First-principles data

Crystal  Space group  Functional  States at the Fermi level [per eV per atom]
Ni₆Mg₆Y  Immm, No. 71  r²SCAN  0.49
Co₂LaSiC  Cmcm, No. 63  r²SCAN  0.34
CuYCaSi₃  Fmmm, No. 69  r²SCAN  0.38
MgZrZn  P4mm  r²SCAN  0.54
Zn₅Pd₄Ni  P4/mmm, No. 123  r²SCAN  0.33
CoLa₂  P-1, No. 2  r²SCAN  0.65
Pd4CuAl  C2/m  r²SCAN  0.32
Pt₂LaCaP₂  P-3m1, No. 164  r²SCAN  0.19
Ni₂Y₅Se₂  Cmce, No. 64  r²SCAN  0.70
half-Heusler MnNiSb  F-43m  r²SCAN  0.29
Ta₃ZrMg₄N₈  R-3m, No. 166  r²SCAN  0.23
Pd3Au  Imm2  r²SCAN  1.06
Zn₂CuPd₄Y  R-3m, No. 166  r²SCAN  0.42
AuTi₄SiN₂  P-6m2, No. 187  r²SCAN  0.39
Sr2GaBr  P21/m  r2SCAN+rVV10  0.15
ScHfZr14  Amm2  r²SCAN  0.97